Compound & Space group & System & Method & Remark & Result \\
\hline
RuAl(110) on HfC(001) (rock salt structure) & - & - & r²SCAN+rVV10 & - & ideal work of separation (W$_{sep}$) 2.98 J/m2; effective work of adhesion min(W$_{sep}$, 2γ_metal) 2.98 J/m2; Young–Dupré contact angle 84.0 °; vertical distance across the interface 1.71 Å \\
VW$_2$Ta$_3$ & P4/mmm & - & PBEsol+DMFT & - & long-time d-shell moment in the paramagnet (maximum over sites) 0.530 μB; max. instantaneous d moment 1.930 μB; mass enhancement factor 1.189 \\
tetragonal MoMgSr$_2$O$_6$ & - & - & DFT-r2SCAN & - & phonon free energy at 50 K 62 meV atom⁻¹; phonon free energy at 100 K 60 meV atom⁻¹; phonon free energy at 200 K 49 meV atom⁻¹; phonon free energy at 298 K 31 meV atom⁻¹; phonon free energy at 600 K -63 meV atom⁻¹; phonon free energy at 1000 K -243 meV atom⁻¹ \\
RbSn2(PO4)3 & R-3 & Rb vacancy, site 3a at 0 0 0 & r²SCAN with HSE06 band edges & further charges may be stable & zero-phonon energy for electron capture at a centre of charge 0 4.14 eV; relaxation energy for electron capture in charge state 0 1.43 eV; average phonon energy for electron capture in charge state 0 82 meV; lower limit of the Huang-Rhys parameter for electron capture at q = 0 17.5; classical nonradiative multiphonon (NMP) barrier for electron capture in charge state 0 1.27 eV; peak emission energy E$_{em}$ for electron capture at charge 0 (if radiative) 2.70 eV \\
Y8CoIr2 & C2/m & - & DFT-r2SCAN & - & shear modulus μ 21.9 GPa; elastic modulus 58.1 GPa; Poisson's ratio (μ) 0.33; volumetric mass density 6.15 g/cm3; bulk modulus 56.4 GPa; A^U 0.30 \\
IrMg$_2$Ba & Cmcm & - & DFT-r2SCAN & - & EFG V$_{zz}$ (Ba) 9.81 ×10²¹ V/m²; Ba-site field-gradient asymmetry parameter 0.80; magnitude of e²qQ/h at the Ba site 56.0 MHz; max. NQR freq. (Ba) 30.8 MHz; EFG V$_{zz}$ (Mg) 2.06 ×10²¹ V/m²; Mg-site field-gradient asymmetry parameter 0.27 \\
AlGaN$_2$ & P3m1 & - & SevenNet-l3i5+D3(BJ) (machine-learned potential) & - & cell volume per atom 11 A^3/atom \\
AlNbO4 & I41md & at 300 K & DFT-r2SCAN & - & isochoric heat capacity Cv 2.87 MJ/(m³ K); percentage ratio of third-order to harmonic forces under classical thermal sampling 13 \\
In$_2$ZnGeP$_4$ & I$\bar{4}$2m & - & r²SCAN+rVV10 & - & max. principal κ$_L$ (300 K, BTE, r2SCAN) 29.44 W/(m K) \\
TcBr$_4$ & Pbca & - & r²SCAN+rVV10 & - & EFG V$_{zz}$ (Tc) 2.77 ×10²¹ V/m²; Tc-site field-gradient asymmetry parameter 0.24; magnitude of e²qQ/h at the Tc site 8.65 MHz; max. NQR freq. (Tc) 1.43 MHz \\
HfRu$_2$Ge$_2$ & I4/mmm & - & MS2 & - & calculated band gap 0.0 eV \\
AlGa$_4$Ni$_3$La$_2$ & P$\bar{4}$m2 & - & DFT-r2SCAN & - & reflectance at 450 nm 48 %; reflectance at 550 nm 49 %; reflectance at 633 nm 55 %; reflectance at 650 nm 56 % \\